Computed values

When monoclinic Al2Ta2Ti5 (C2/m) is calculated with r2SCAN meta-GGA, the dNN(Ti–Ti) is 2.79 Å, the NN Ti–Al separation is 2.81 Å and the NN Ta–Al separation is 2.82 Å.

When orthorhombic GaRh3 (Pmmn) is calculated with r2SCAN meta-GGA, the NN Rh–Ga separation is 2.66 Å and the dNN(Rh–Rh) is 2.66 Å.

We ran r2SCAN meta-GGA on tetragonal ZnAu4 (I4/m) and found that its NN Au–Zn separation is 2.84 Å.

We ran r2SCAN meta-GGA on trigonal Mn4WNb (P-3m1) and found that its dNN(Mn–Mn) is 2.39 Å, its NN W–Mn separation is 2.82 Å and its NN Nb–Mn separation is 2.85 Å.

We ran r2SCAN meta-GGA on orthorhombic Ce2LaLiN4 (Cmcm) and found that its NN Li–N separation is 1.97 Å, its NN Ce–N separation is 2.31 Å and its NN La–N separation is 2.53 Å.

When triclinic Np2Rb5F12 (P-1) is calculated with r2SCAN+U, the NN Np–F separation is 2.24 Å and the NN Rb–F separation is 2.66 Å.

When MgCdCr4O8 (F-43m) is calculated with r2SCAN+U, the NN Cr–O separation is 1.99 Å, the NN Mg–O separation is 2.01 Å and the NN Cd–O separation is 2.11 Å.

When monoclinic NbGaSr2O6 (C2/m) is calculated with r2SCAN meta-GGA, the NN Ga–O separation is 1.98 Å, the NN Nb–O separation is 1.98 Å and the NN Sr–O separation is 2.59 Å.